PET-OMat-S (machine-learned potential) run on Al1 Cu1 W1 (#107) finished: unit cell volume = 85.22 Å³, number of atoms in the cell = 6
r2SCAN meta-GGA run on Pt12 Sn3 Zr1 (#123) finished: conventional cell volume (16 atoms) = 260.8 Å³
B3PW91 run on CrVF6 (R-3) finished: unit cell volume (hexagonal axes) = 310.5 Å³, number of atoms in the cell = 24, volume per atom = 12.94 Å³
HISS+SOC run on Al1 F6 Hg1 Rb1 (#149) finished: cell volume (9 atoms) = 159.0 Å³
r2SCAN meta-GGA run on Al2 Hf6 N1 (#225) finished: cell volume V (36 atoms) = 667.4 Å³
r2SCAN meta-GGA run on ScIn2S4 (C2/m) finished: unit-cell volume = 647.9 Å³, number of atoms in the cell = 28
r2SCAN+rVV10 run on Si3S7 (P-3m1) finished: volume of the unit cell = 586.4 Å³, number of formula units Z = 2
DFT (PBEsol) run on wurtzite AlAs (P63mc) finished: unit cell volume = 91.32 Å³, number of atoms in the cell = 4
r2SCAN+rVV10 run on C₁₂H₁₂CdO₆ (#20) finished: unit cell volume = 1178 Å³, number of formula units Z = 4
PET-MAD-S 1.6 (machine-learned potential) run on lead pyrovanadate (#227) finished: cell volume = 1075 Å³, number of atoms in the cell = 88
DFT (PBEsol) run on Li1 Nb1 Os1 Pb1 (#216) finished: conventional cell volume (16 atoms) = 259.4 Å³, volume per atom = 16.21 Å³
rVV10 run on Co1 Mn1 Ni1 Pb1 (#216) finished: cell volume = 238.8 Å³, number of formula units Z = 4, volume per atom = 14.92 Å³
DFT (PBE) run on Ge2 Si1 Sn1 (#122) finished: conventional cell volume = 408.0 Å³, number of atoms in the cell = 16
PET-MAD-S 1.6+D3(BJ) (machine-learned potential) run on potassium sulfide (#225) finished: volume of the conventional unit cell (12 atoms) = 392.9 Å³
r2SCAN+rVV10 run on PbHfO3 (R3m) finished: unit cell volume (hexagonal axes, 15 atoms) = 213.6 Å³
r2SCAN meta-GGA run on tritin tetroxide (#135) finished: unit-cell volume = 468.7 Å³, number of formula units Z = 4, volume per atom = 16.74 Å³
r2SCAN+rVV10 run on Mg1 N1 Sc3 (#221) finished: unit-cell volume = 91.30 Å³, number of atoms in the cell = 5
r2SCAN meta-GGA run on LiCuMgSiS4 (I-4) finished: unit cell volume = 310.9 Å³, number of atoms in the cell = 16
DFT (PBEsol) run on Be1 Ge1 Hg1 Te4 (#82) finished: unit cell volume = 409.9 Å³, number of formula units Z = 2, volume per atom = 29.28 Å³
SevenNet-0 (machine-learned potential) run on Fe1 Mn1 Ti2 (#123) finished: unit cell volume = 51.76 Å³, number of formula units Z = 1
r2SCAN+rVV10 run on In1 Li5 S4 (#59) finished: cell volume = 379.6 Å³, number of atoms in the cell = 20
WC run on Ge1 Nb1 Ru1 (#187) finished: conventional cell volume = 45.52 Å³, number of atoms in the cell = 3, volume per atom = 15.17 Å³
PBE0 run on F6 Ga1 Li1 Pb1 (#163) finished: volume of the conventional unit cell = 247.9 Å³, number of atoms in the cell = 18
r2SCAN meta-GGA run on S4 Sc3 (#12) finished: conventional cell volume (Z = 2) = 282.1 Å³
r2SCAN+U+rVV10 run on CuTaO3 (C2/m) finished: volume of the conventional unit cell (20 atoms) = 245.6 Å³
DFT (PBEsol) run on C2 Hf1 Si1 (#186) finished: cell volume V (Z = 2) = 104.2 Å³, volume per atom = 13.03 Å³
r2SCAN+rVV10 run on CsLiMoSe4 (I-4) finished: volume of the unit cell = 425.9 Å³, number of atoms in the cell = 14
GFN1-xTB (tight binding) run on InAl2As3 (I-4m2) (remark: doubtful: it relaxed to a cell whose proportions differ from the given one's by over 8%) finished: unit cell volume (12 atoms) = 275.4 Å³
CHGNet 0.3.0 (machine-learned potential) run on Cr (Im-3m) finished: conventional cell volume (2 atoms) = 23.34 Å³
r2SCAN meta-GGA run on Ca2Er6P7 (Fm-3m) finished: unit cell volume = 1433 Å³, number of atoms in the cell = 60
DFT (PBEsol) run on Y2AlN3 (Immm) finished: cell volume V = 150.3 Å³, number of formula units Z = 2
r2SCAN meta-GGA run on Cs2 O6 Pb1 Se2 (#166) finished: volume of the unit cell (hexagonal axes) = 680.8 Å³, number of atoms in the cell = 33